According to DFT (r2SCAN), interstitial H next to an Y vacancy in cubic yttrium oxide has a binding energy (positive if they attract) (v_Y(-3) + H_i(+1) → v_Y–H_i(-2)) of 2.00 eV and a binding energy (positive if they attract) (v_Y(-3) + H_i(-1) → v_Y–H_i(-4)) of -0.90 eV.
At the PBE0 level, a Zr substitutional on Al next to an Y substitutional on Al in α-alumina [R3̄c] shows a binding energy (positive if they attract) (Y_Al(0) + Zr_Al(0) → Y_Al–Zr_Al(0)) of 0.37 eV.
According to hybrid DFT (HSE06), S on N's site next to interstitial N in wurtzite GaN [P63mc] has a binding energy (positive if they attract) (S_N(+1) + N_i(0) → S_N–N_i(+1)) of -0.83 eV and a binding energy (positive if they attract) (S_N(+1) + N_i(-1) → S_N–N_i(0)) of 0.67 eV.
According to hybrid DFT (HSE06), interstitial Cu next to substitutional B in silicon-I has a binding energy (positive if they attract) (B_Si(-1) + Cu_i(+1) → B_Si–Cu_i(0)) of 0.51 eV.